{"formula": "La4Te3S(110)", "sg": "Pm-3m", "xc": "r²SCAN+rVV10", "surface energy [J/m2]": 0.76}
{"formula": "CsNa2F3", "sg": "Immm", "case": "(010) surface, 11.4 Å film", "xc": "r²SCAN+SOC", "surface energy [J/m2]": 0.34}
{"formula": "InAl3Te6", "sg": "P32", "case": "(10-13) surface", "xc": "r²SCAN+rVV10", "remark": "perhaps lowered by a distortion", "surface energy [J/m2]": 0.58}
{"formula": "Na2Se2O7(011)", "sg": "P-1", "xc": "r²SCAN", "surface energy [J/m2]": 0.23}